With DFT-r2SCAN, we obtain for SnSi2Ge4C (space group Pm) a cell volume V (Z = 1) of 161.8 Å³.

With DFT-r2SCAN, we obtain for TaAlGe (space group #22) a cell volume V (Z = 8) of 386.6 Å³ and a volume per atom of 16.11 Å³.

With PET-MAD-S 1.6+D3(BJ) (machine-learned potential), we obtain for B2 CsBr a cell volume V of 78.41 Å³ and a number of atoms in the cell of 2.

Calculations on AlTiGeO<sub>4</sub>(AsO<sub>4</sub>) (space group #144) with DFT-HSE06 yield a cell volume V of 543.6 Å³ and a number of formula units Z of 3.

Calculations on Cs2Rb2HgSb2 (space group R-3m) with DFT-PBEsol yield a cell volume V (hexagonal axes) of 1064 Å³ and a number of atoms in the cell of 21.

Calculations on Cu<sub>7</sub>Ge (space group #225) with AM05 yield a cell volume V of 374.0 Å³ and a number of formula units Z of 4.

With DFT-PBEsol, we obtain for In4GaAlN6 (space group Cm) a cell volume V of 330.2 Å³, a number of atoms in the cell of 24 and a volume per atom of 13.76 Å³.

Calculations on LaN<sub>2</sub> (space group #225) with DFT-HSE06 yield a cell volume V (Z = 4) of 195.7 Å³ and a volume per atom of 16.31 Å³.

With DFT-r2SCAN, we obtain for V<sub>6</sub>ReGa (space group #200) a cell volume V (8 atoms) of 108.2 Å³ and a volume per atom of 13.53 Å³.

With r2SCAN+rVV10, we obtain for MnFe<sub>3</sub>Ge<sub>2</sub> (space group #164) a cell volume V (Z = 1) of 73.50 Å³ and a volume per atom of 12.25 Å³.

Calculations on Ti<sub>2</sub>N<sub>2</sub>O (space group #36) with PET-OMAD-S (machine-learned potential) yield a cell volume V (Z = 4) of 324.7 Å³.

Calculations on ZrMn6GaSi5 (space group P-6m2) with DFT-HSE06 (remark: doubtful) yield a cell volume V (13 atoms) of 199.4 Å³.

With DFT-r2SCAN, we obtain for VInBiF<sub>6</sub> (space group #143) (remark: doubtful: two programs disagree under PBEsol) a cell volume V of 146.3 Å³ and a number of atoms in the cell of 9.

With DFT-r2SCAN, we obtain for Rb2ScInBr6 (space group R-3) a cell volume V (hexagonal axes) of 1103 Å³ and a number of formula units Z of 3.

Calculations on CdHg<sub>2</sub>Zn<sub>2</sub>Se<sub>5</sub> (space group #44) with DFT-PBEsol yield a cell volume V of 519.3 Å³ and a number of formula units Z of 2.

Calculations on CaScAs (space group #139) with DFT-r2SCAN yield a cell volume V of 286.0 Å³ and a number of formula units Z of 4.